{"formula": "monoclinic FePt3Zn", "sg": "#15", "xc": "r²SCAN + spin-orbit coupling", "orbital moments (spins along b, Fe) [μB]": 0.071, "orbital moments (spins along [1 0 0.57], Fe) [μB]": 0.041}
{"formula": "orthorhombic Y3FeC4", "sg": "#71", "xc": "r²SCAN + spin-orbit coupling", "orbital moments (spins along [0 0.05 1], Fe) [μB]": 0.055}
{"formula": "FeRuPtGa", "sg": "F-43m", "xc": "r²SCAN + spin-orbit coupling", "orbital moments (spins along a, Fe) [μB]": 0.031, "orbital moments (spins along a, Ru) [μB]": -0.004, "orbital moments (spins along a, Pt) [μB]": 0.062}
{"formula": "tetragonal ScTi3Co4", "sg": "#123", "xc": "r²SCAN + spin-orbit coupling", "orbital moments (spins along c, Co) [μB]": 0.040, "orbital moments (spins along a, Co) [μB]": 0.040}
{"formula": "orthorhombic FeCoB", "sg": "#69", "xc": "r²SCAN + spin-orbit coupling", "orbital moments (spins along a, Co) [μB]": 0.051, "orbital moments (spins along c, Co) [μB]": 0.040}
{"formula": "MnCoPt2", "sg": "P4/mmm", "xc": "r²SCAN + spin-orbit coupling", "orbital moments (spins along [110], Co) [μB]": 0.056, "orbital moments (spins along c, Co) [μB]": 0.081}
{"formula": "cubic ZrCoRuSn", "sg": "#216", "xc": "r²SCAN + spin-orbit coupling", "orbital moments (spins along c, Co) [μB]": 0.049, "orbital moments (spins along a, Co) [μB]": 0.048}
{"formula": "tetragonal VSb2", "sg": "#140", "xc": "r²SCAN + spin-orbit coupling", "orbital moments (spins along c, V) [μB]": -0.035}
{"formula": "tetragonal Ti5CrSb2", "sg": "#140", "xc": "r²SCAN + spin-orbit coupling", "orbital moments (spins along c, Cr) [μB]": -0.023}
{"formula": "CoNi3Cu", "sg": "R3m", "xc": "r²SCAN + spin-orbit coupling", "orbital moments (spins along c, Co) [μB]": 0.073, "orbital moments (spins along a, Co) [μB]": 0.070}
{"formula": "MnNiRuSn", "sg": "F-43m", "xc": "r²SCAN + spin-orbit coupling", "orbital moments (spins along a, Mn) [μB]": 0.016, "orbital moments (spins along a, Ni) [μB]": 0.035, "orbital moments (spins along a, Ru) [μB]": -0.010}
{"formula": "cubic ZrFeZn4", "sg": "#216", "xc": "r²SCAN + spin-orbit coupling", "orbital moments (spins along [110], Zr) [μB]": -0.005}
{"formula": "tetragonal Cu2MnGaTe4", "sg": "#121", "xc": "r²SCAN + spin-orbit coupling", "orbital moments (spins along c, Cu) [μB]": -0.001, "orbital moments (spins along a, Cu) [μB]": -0.007}
{"formula": "tetragonal Mn2TaAl", "sg": "#123", "xc": "r²SCAN + spin-orbit coupling", "orbital moments (spins along a, Ta) [μB]": -0.055}
{"formula": "cubic LiGdPdSn", "sg": "#216", "xc": "r²SCAN + spin-orbit coupling", "orbital moments (spins along [1 −1 1], Pd) [μB]": 0.006, "orbital moments (spins along [110], Pd) [μB]": 0.001}
{"formula": "orthorhombic TaMnCoIr", "sg": "#47", "xc": "r²SCAN + spin-orbit coupling", "orbital moments (spins along c, Co) [μB]": 0.088}
{"formula": "tetragonal V2WMn", "sg": "#123", "xc": "r²SCAN + spin-orbit coupling", "orbital moments (spins along c, V) [μB]": -0.044, "orbital moments (spins along a, V) [μB]": -0.050}
{"formula": "MnIr3", "sg": "I4/mmm", "xc": "r²SCAN + spin-orbit coupling", "orbital moments (spins along a, Mn) [μB]": 0.069}
{"formula": "FeCoRuAl", "sg": "F-43m", "xc": "r²SCAN + spin-orbit coupling", "orbital moments (spins along a, Fe) [μB]": 0.047, "orbital moments (spins along a, Co) [μB]": 0.054, "orbital moments (spins along a, Ru) [μB]": -0.004}
{"formula": "half-Heusler MnNiSb", "xc": "r²SCAN + spin-orbit coupling", "orbital moments (spins along a, Mn) [μB]": 0.017, "orbital moments (spins along a, Ni) [μB]": 0.008, "orbital moments (spins along a, Sb) [μB]": 0.002}
{"formula": "CaCu5-type YCo5", "xc": "r²SCAN + spin-orbit coupling", "orbital moments (spins along c, Y) [μB]": -0.023, "orbital moments (spins along a, Y) [μB]": -0.011}
{"formula": "Cr3Rh4Ir", "sg": "I4/mmm", "xc": "r²SCAN + spin-orbit coupling", "orbital moments (spins along a, Rh) [μB]": 0.021}
{"formula": "antiperovskite Mn3AgN", "xc": "r²SCAN + spin-orbit coupling", "orbital moments (spins along a, Ag) [μB]": 0.022}
{"formula": "orthorhombic MgCoNi14", "sg": "#38", "xc": "r²SCAN + spin-orbit coupling", "orbital moments (spins along c, Co) [μB]": 0.078}
{"formula": "tetragonal Zr2MnPd", "sg": "#123", "xc": "r²SCAN + spin-orbit coupling", "orbital moments (spins along c, Pd) [μB]": 0.004, "orbital moments (spins along a, Pd) [μB]": 0.009}
{"formula": "V2MoMnB4", "sg": "Pmm2", "xc": "r²SCAN + spin-orbit coupling", "orbital moments (spins along a, Mo) [μB]": -0.002, "orbital moments (spins along c, Mo) [μB]": -0.002}
{"formula": "monoclinic Na2CrHf2S6", "sg": "#12", "xc": "r²SCAN + spin-orbit coupling", "orbital moments (spins along b, Hf) [μB]": -0.001}
{"formula": "orthorhombic V4Cr3Ni", "sg": "#47", "xc": "r²SCAN + spin-orbit coupling", "orbital moments (spins along c, Ni) [μB]": 0.019}
{"formula": "trigonal BiCrTeO6", "sg": "#163", "xc": "r²SCAN + spin-orbit coupling", "orbital moments (spins along [120], Cr) [μB]": -0.033}
{"formula": "monoclinic Zr2Fe3Ni4", "sg": "#12", "xc": "r²SCAN + spin-orbit coupling", "orbital moments (spins along b, Ni) [μB]": 0.039}
{"formula": "tetragonal VNiAu", "sg": "#107", "xc": "r²SCAN + spin-orbit coupling", "orbital moments (spins along c, V) [μB]": 0.021}
{"formula": "InVMo2O8", "sg": "P-3m1", "xc": "r²SCAN + spin-orbit coupling", "orbital moments (spins along a, V) [μB]": -0.050}